[RPBE] intermetallic AgAu (space group P4/mmm, no. 123): unit cell volume (Z = 1) = 36.96 Å³